Simulation summary

* RaSrAm2O6 (P21/m, monoclinic): r2SCAN meta-GGA energy above hull 30 meV/atom, cohesive energy 5.51 eV/atom, density 9.02 g/cm³, formation energy with spin-orbit coupling -3.108 eV/atom
* Ba2Ca2Bi2O (I4/mmm, tetragonal): r²SCAN+rVV10 energy above hull 0.0 meV/atom, cohesive energy 4.21 eV/atom, density 6.04 g/cm³, formation energy with spin-orbit coupling -1.791 eV/atom
* CrNbMoO6 (C2/c, monoclinic): r²SCAN+U energy above hull 68 meV/atom, density 5.67 g/cm³
* Li5AuO4 (C2/m, monoclinic): r2SCAN meta-GGA energy above hull 0.0 meV/atom, cohesive energy 3.93 eV/atom, density 4.85 g/cm³, formation energy with spin-orbit coupling -1.674 eV/atom